Simulation summary

At the r²SCAN+rVV10 level, trigonal La2O3(0001) grown on tetragonal WSi2(110) (remark: this method missed its lab check) shows an out-of-plane high-frequency dielectric constant of the film of 4.42.
According to r²SCAN+rVV10, cubic BaF2(111) grown on cubic Ta(110) (remark: this method missed its lab check) has an out-of-plane high-frequency dielectric constant of the film of 2.30.